Simulation summary

When orthorhombic CoSe2 [Pnnm, #58] (double counting: fixed, kelvin: 600) is calculated with r2SCAN+DMFT at 600 K with a fixed double counting, the percentage of magnetic-ion-derived states at the poorer edge of the DMFT gap E_g, reported as 0 if E_g is zero or set by a wide band is 0.00 %.

When L21 Ni2MnSn is calculated with PBEsol+DMFT at 600 K with a fixed double counting, the percentage of magnetic-ion-derived states at the poorer edge of the DMFT gap E_g, reported as 0 if E_g is zero or set by a wide band is 0.00 %.

We ran r2SCAN+DMFT at 600 K with a fixed double counting on cubic Co2ZrAl [Fm-3m, #225] (double counting: fixed, bands: r2scan, kelvin: 600) and found that its percentage of magnetic-ion-derived states at the poorer edge of the DMFT gap E_g, reported as 0 if E_g is zero or set by a wide band is 0.00 %.

We ran r2SCAN+DMFT at 600 K on monoclinic VO [C2/m, #12] and found that its percentage of magnetic-ion-derived states at the poorer edge of the DMFT gap E_g, reported as 0 if E_g is zero or set by a wide band is 0.00 %.

We ran PBEsol+DMFT at 600 K on CuSiO3 [Pmma] (double counting: following, bands: pbesol, kelvin: 600) and found that its percentage of magnetic-ion-derived states at the poorer edge of the DMFT gap E_g, reported as 0 if E_g is zero or set by a wide band is 49 %.

When trigonal La3Ni26 [P-3m1, #164] (double counting: fixed, bands: r2scan, kelvin: 600) is calculated with r2SCAN+DMFT at 600 K with a fixed double counting, the percentage of magnetic-ion-derived states at the poorer edge of the DMFT gap E_g, reported as 0 if E_g is zero or set by a wide band is 0.00 %.

When tetragonal Li6Nb4Mn5H30 [I-4, #82] (double counting: fixed, bands: pbesol, kelvin: 600) is calculated with PBEsol+DMFT at 600 K with a fixed double counting, the percentage of magnetic-ion-derived states at the poorer edge of the DMFT gap E_g, reported as 0 if E_g is zero or set by a wide band is 0.00 %.

When hexagonal Ti11CrGa6 [P-62m, #189] is calculated with PBEsol+DMFT at 600 K with a fixed double counting, the percentage of magnetic-ion-derived states at the poorer edge of the DMFT gap E_g, reported as 0 if E_g is zero or set by a wide band is 0.00 %.

We ran PBEsol+DMFT at 600 K with a fixed double counting on tetragonal Zr2Ir [I4/mcm, #140] (double counting: fixed, bands: pbesol, kelvin: 600) and found that its percentage of magnetic-ion-derived states at the poorer edge of the DMFT gap E_g, reported as 0 if E_g is zero or set by a wide band is 0.00 %.

We ran r2SCAN+DMFT at 600 K with a fixed double counting on cubic Y4RuCd [F-43m, #216] and found that its percentage of magnetic-ion-derived states at the poorer edge of the DMFT gap E_g, reported as 0 if E_g is zero or set by a wide band is 0.00 %.

When CaCo2Zn3 [P6/mmm] (double counting: fixed, bands: r2scan, kelvin: 600) is calculated with r2SCAN+DMFT at 600 K with a fixed double counting, the percentage of magnetic-ion-derived states at the poorer edge of the DMFT gap E_g, reported as 0 if E_g is zero or set by a wide band is 0.00 %.

We ran r2SCAN+DMFT at 600 K with a fixed double counting on trigonal Zr4VMn6Si [P-3m1, #164] (double counting: fixed, bands: r2scan, kelvin: 600) and found that its percentage of magnetic-ion-derived states at the poorer edge of the DMFT gap E_g, reported as 0 if E_g is zero or set by a wide band is 0.00 %.